Simulation summary

Compound & Space group & Theory & Result \\
\hline
Bi1 Na1 O2 & C2/c, no. 15 & r2SCAN meta-GGA & electric field gradient V_zz at Na -1.19 ×10²¹ V/m²; (V_xx − V_yy)/V_zz at the Na site 0.05; Na quadrupolar coupling constant C_Q (absolute value) 2.99 MHz; highest NQR transition frequency for Na 1.50 MHz; electric field gradient V_zz at Bi -58.7 ×10²¹ V/m²; (V_xx − V_yy)/V_zz at the Bi site 0.77 \\
SrAg2InGe & Imm2 & r2SCAN meta-GGA & electric field gradient V_zz at Sr 2.83 ×10²¹ V/m²; (V_xx − V_yy)/V_zz at the Sr site 0.65; Sr quadrupolar coupling constant C_Q (absolute value) 20.9 MHz; highest NQR transition frequency for Sr 3.36 MHz; electric field gradient V_zz at In -4.86 ×10²¹ V/m²; (V_xx − V_yy)/V_zz at the In site 0.53 \\
ordered Zr₀.₂₅Ti₀.₇₅As & P3m1, no. 156 & r2SCAN meta-GGA & electric field gradient V_zz at Zr -2.57 ×10²¹ V/m²; (V_xx − V_yy)/V_zz at the Zr site 0.00; Zr quadrupolar coupling constant C_Q (absolute value) 11.0 MHz; highest NQR transition frequency for Zr 3.29 MHz \\
Na3BaSr2Bi3 & Amm2 & r²SCAN+rVV10 & electric field gradient V_zz at Ba 8.35 ×10²¹ V/m²; (V_xx − V_yy)/V_zz at the Ba site 0.15; Ba quadrupolar coupling constant C_Q (absolute value) 47.7 MHz; highest NQR transition frequency for Ba 23.9 MHz; electric field gradient V_zz at Sr 4.27 ×10²¹ V/m²; (V_xx − V_yy)/V_zz at the Sr site 0.07 \\